Calculated properties

1. amorphous Co64Fe19B17 alloy (at.%): r2SCAN meta-GGA (remark: a learned potential made the glass; some cells are partly ordered) vibrational entropy at 300 K 3.12 k_B per atom, zero-point energy 46.6 meV/atom
2. amorphous W50Ni25P25 alloy: r2SCAN meta-GGA (remark: a learned potential made the glass) vibrational entropy at 300 K 3.80 k_B per atom, zero-point energy 37.0 meV/atom
3. a-Si70N22H8 (density 2.144 g/cm³): r2SCAN+rVV10 (remark: a learned potential made the glass) vibrational entropy at 300 K 1.96 k_B per atom, zero-point energy 88.2 meV/atom
4. a-Ge44Sb17Se39 (at.%): r2SCAN+rVV10 (remark: a learned potential made the glass) vibrational entropy at 300 K 4.83 k_B per atom, zero-point energy 26.2 meV/atom
5. a-ZrO2–SiO2 (70 mol% ZrO2, 30 mol% SiO2): r2SCAN+rVV10 (remark: a learned potential made the glass) vibrational entropy at 300 K 2.09 k_B per atom, zero-point energy 79.0 meV/atom
6. a-SiO0.69N0.88: r2SCAN+rVV10 (remark: a learned potential made the glass) vibrational entropy at 300 K 1.32 k_B per atom, zero-point energy 109 meV/atom
7. amorphous Fe64B26Ni10: r2SCAN meta-GGA (remark: a learned potential made the glass) vibrational entropy at 300 K 2.83 k_B per atom, zero-point energy 52.6 meV/atom
8. a-Ge24Te14Se62 (at.%): r2SCAN+rVV10 (remark: a learned potential made the glass) vibrational entropy at 300 K 5.04 k_B per atom, zero-point energy 26.7 meV/atom
9. a-La0.77Lu0.23O1.21N0.2: r2SCAN+rVV10 (remark: a learned potential made the glass) vibrational entropy at 300 K 3.27 k_B per atom, zero-point energy 48.1 meV/atom
10. a-(ZrO2)0.521(TiO2)0.438(La2O3)0.042: r2SCAN+rVV10 (remark: a learned potential made the glass) vibrational entropy at 300 K 2.23 k_B per atom, zero-point energy 70.1 meV/atom
11. amorphous Fe46Co13Hf10B31 alloy (at.%): r2SCAN meta-GGA (remark: a learned potential made the glass) vibrational entropy at 300 K 2.86 k_B per atom, zero-point energy 54.7 meV/atom
12. amorphous N31H26Si23C20 at 2.621 g/cm³: r2SCAN+rVV10 (remark: a learned potential made the glass) vibrational entropy at 300 K 0.950 k_B per atom, zero-point energy 172 meV/atom
13. a-Ge11Te23Se66 (at.%): r2SCAN+rVV10 (remark: a learned potential made the glass) vibrational entropy at 300 K 5.39 k_B per atom, zero-point energy 23.6 meV/atom
14. a-(SiO2)0.667(Al2O3)0.193(B2O3)0.14: r2SCAN+rVV10 (remark: a learned potential made the glass) vibrational entropy at 300 K 1.68 k_B per atom, zero-point energy 106 meV/atom
15. amorphous Fe29Co28B26P17: r2SCAN meta-GGA (remark: a learned potential made the glass) vibrational entropy at 300 K 2.65 k_B per atom, zero-point energy 56.9 meV/atom
16. a-Mo44Ti10W6B40 (at.%): r2SCAN meta-GGA (remark: a learned potential made the glass) vibrational entropy at 300 K 2.61 k_B per atom, zero-point energy 61.3 meV/atom
17. a-(Al2O3)0.561(GeO2)0.228(SiO2)0.146(B2O3)0.065: r2SCAN+rVV10 (remark: a learned potential made the glass) vibrational entropy at 300 K 1.65 k_B per atom, zero-point energy 93.8 meV/atom
18. a-HfO2–TiO2 (52 mol% HfO2, 48 mol% TiO2): r2SCAN+rVV10 (remark: a learned potential made the glass) vibrational entropy at 300 K 2.26 k_B per atom, zero-point energy 71.3 meV/atom
19. a-Hf0.54Al0.46O0.71N0.71: r2SCAN+rVV10 (remark: a learned potential made the glass) vibrational entropy at 300 K 2.10 k_B per atom, zero-point energy 78.1 meV/atom
20. amorphous Fe74Co7Nb6B13 alloy (at.%): r2SCAN meta-GGA (remark: a learned potential made the glass) vibrational entropy at 300 K 3.19 k_B per atom, zero-point energy 44.5 meV/atom
21. a-SiO2–GeO2 (94 mol% SiO2, 6 mol% GeO2): r2SCAN+rVV10 (remark: a learned potential made the glass; the cells have voids) vibrational entropy at 300 K 1.71 k_B per atom, zero-point energy 104 meV/atom
22. a-(SiO2)0.632(P2O5)0.17(BaO)0.199: r2SCAN+rVV10 (remark: a learned potential made the glass) vibrational entropy at 300 K 2.01 k_B per atom, zero-point energy 98.2 meV/atom
23. a-(Nb2O5)0.46(TiO2)0.54: r2SCAN+rVV10 (remark: a learned potential made the glass) vibrational entropy at 300 K 2.25 k_B per atom, zero-point energy 72.8 meV/atom
24. amorphous Fe65Zr12Co5P18 alloy (at.%): r2SCAN meta-GGA (remark: a learned potential made the glass) vibrational entropy at 300 K 3.51 k_B per atom, zero-point energy 38.5 meV/atom
25. a-(Al2O3)0.65(P2O5)0.24(B2O3)0.11: r2SCAN+rVV10 (remark: a learned potential made the glass) vibrational entropy at 300 K 1.65 k_B per atom, zero-point energy 101 meV/atom
26. amorphous Si63Ca37 oxide: r2SCAN+rVV10 (remark: a learned potential made the glass) vibrational entropy at 300 K 1.97 k_B per atom, zero-point energy 90.6 meV/atom
27. a-B26C48N26 (at.%, density 3.254 g/cm³): r2SCAN+rVV10 (remark: a learned potential made the glass; the glass is under strong stress) vibrational entropy at 300 K 0.522 k_B per atom, zero-point energy 162 meV/atom
28. a-(BaO)0.436(Al2O3)0.212(HfO2)0.352: r2SCAN+rVV10 (remark: a learned potential made the glass) vibrational entropy at 300 K 2.68 k_B per atom, zero-point energy 67.1 meV/atom
29. amorphous H37B36Si27 at 2.069 g/cm³: r2SCAN+rVV10 (remark: a learned potential made the glass) vibrational entropy at 300 K 1.175 k_B per atom, zero-point energy 155 meV/atom
30. a-Si0.74Y0.26O0.61N0.84: r2SCAN+rVV10 (remark: a learned potential made the glass) vibrational entropy at 300 K 1.66 k_B per atom, zero-point energy 97.3 meV/atom
31. a-Si87C6O7 (at.%, density 2.470 g/cm³): r2SCAN+rVV10 (remark: a learned potential made the glass) vibrational entropy at 300 K 2.29 k_B per atom, zero-point energy 67.5 meV/atom
32. a-Si58N42 (density 2.467 g/cm³): r2SCAN+rVV10 (remark: a learned potential made the glass) vibrational entropy at 300 K 1.58 k_B per atom, zero-point energy 93.1 meV/atom